DFT results

With r2SCAN+rVV10, we obtain for Au2BiSb3 [R-3] an ε′(633 nm) of -6.4 and an Im(ε) at 633 nm of 34.